DFT results

Compound  Space group  Functional  Conventional cell volume (Z = 2) [Å³]  Volume per atom [Å³]
K4NaAlO4  I-4  r²SCAN  346.8  17.34